Calculated properties

h-iron(II,III) oxide(001) surface (Cmcm), outermost layer O, subsurface Fe, from the bulk band edges; r²SCAN+U; E_vac − E_CBM: 4.42 eV
Mg14NiGa (Amm2); DFT (r2SCAN); intraband plasma frequency: 4.90 eV; root-mean-square Fermi velocity: 7.30 ×10⁵ m/s; figure of merit ρ_0λ: 16.0 ×10⁻¹⁶ Ω m²; minimum plasma energy ħω_p: 4.82 eV; highest plasma frequency ω_p in any direction: 4.95 eV; ρ_0λ along the best axis: 15.6 ×10⁻¹⁶ Ω m²
La3Ge3Cl2 (C2/m); HSE06 with spin–orbit coupling; S_undoped(300 K): -8 μV K⁻¹; S_undoped(600 K): -16 μV K⁻¹; S_undoped(900 K): -26 μV K⁻¹
SrCaPd4Sn2 (P-6m2), substitutional Na impurity at the Ca site, sublattice concentration 1/4; BEEF-vdW (remark: doubtful: it includes the strain energy of another functional's geometry); energy of substitution: 1.42 eV